Computed values

crystal; space group; method; result
BaBeUN3; P21/m; r2SCAN meta-GGA; "absolute value of the nuclear quadrupole coupling constant of beryllium 0.774 MHz; highest NQR transition frequency for Be 0.387 MHz"
TaCoGa; P-6m2; r2SCAN meta-GGA; "absolute value of the nuclear quadrupole coupling constant of cobalt 70.4 MHz; highest NQR transition frequency for Co 15.1 MHz; V_zz at the Ga nucleus 11.6 ×10²¹ V/m²; (V_xx − V_yy)/V_zz at the Ga site 0.01; absolute value of the nuclear quadrupole coupling constant of gallium 48.0 MHz; highest NQR transition frequency for Ga 24.0 MHz"
CsCaScF6; Imma; r2SCAN meta-GGA; "absolute value of the nuclear quadrupole coupling constant of calcium 2.73 MHz; highest NQR transition frequency for Ca 0.562 MHz; V_zz at the Sc nucleus 2.31 ×10²¹ V/m²; (V_xx − V_yy)/V_zz at the Sc site 0.19; absolute value of the nuclear quadrupole coupling constant of scandium 12.3 MHz; highest NQR transition frequency for Sc 2.62 MHz"
SmCoGe; Pnma; r2SCAN meta-GGA; "absolute value of the nuclear quadrupole coupling constant of germanium 13.4 MHz; highest NQR transition frequency for Ge 2.18 MHz"